Computed values

## Al1 Dy3 Ni1 S7 (P6$_3$)
HSE06 results
remark: 4f levels left out
calculated energy band gap: 2.9 eV

## CaLu2O4 (Fd-3m)
Boltzmann equation in r2SCAN results
fractional contribution of intermode tunnelling to κ$_{ph}$ at T = 600 K from the phonon Boltzmann equation in r2SCAN: 7.54 %
κ$_L$ anisotropy (max/min) at 600 K from the r²SCAN phonon BTE: 1.00
lattice contribution to the thermal conductivity along the least conducting axis at 600 K, calculated by solving the BTE with the r²SCAN functional: 6.81 W/(m·K)
r2SCAN Boltzmann-equation mean phonon linewidth relative to frequency at 600 K: 3.83 %
average lattice thermal conductivity at 600 K (r2SCAN): 6.81 W/(m·K)